Calculated properties

zinc-blende GaN [F-43m], Cr substituting for Ga, 12.5% Cr by PBEsol+U -> net spin magnetic moment per cell 3 Bohr magnetons, largest on-site spin moment 2.560 Bohr magnetons
Ag2(SO4)F [C2] by r2SCAN+rVV10 (remark: metallic, and in good metals electrons carry most of the heat) -> ratio of bulk to shear moduli (K/G) 2.85, speed of longitudinal sound waves 4.21 km/s, shear wave velocity 2.06 km/s, mean acoustic wave velocity 2.31 km/s, θ_Debye 297 K, κ_L,min 0.86 W m⁻¹ K⁻¹